Calculated properties

With r2SCAN with HSE06 band edges, we obtain for Al on Be's site in La3BeAlS7 in P63 (in the growth that favours it most) a formation energy at the VBM for charge state +1 of -2.47 eV and a formation energy at the VBM for charge state 0 of 0.49 eV.
With r2SCAN+rVV10 with HSE06 band edges, we obtain for the point defect Te_Cd in ZnCd7Te8 in #216 (4a site at x = 0, y = 0, z = 0, growth conditions giving the lowest defect formation energy) (remark: further charges may be stable) a formation energy at the VBM for charge state +2 of 0.78 eV, a formation energy at the VBM for charge state +1 of 0.94 eV and a formation energy at the VBM for charge state 0 of 1.51 eV.
With r2SCAN with HSE06 band edges, we obtain for the point defect N_S in černýite (SnCdCu2S4) (defect formation energy minimized over growth conditions) a formation energy at the VBM for charge state +1 of 3.82 eV, a formation energy at the VBM for charge state 0 of 3.31 eV and a formation energy at the VBM for charge state -1 of 3.41 eV.
Calculations on the point defect Ge_As in 2H-InAs (defect formation energy minimized over growth conditions) with r2SCAN+rVV10 with HSE06 band edges yield a formation energy at the VBM for charge state 0 of 0.93 eV and a formation energy at the VBM for charge state -1 of 0.97 eV.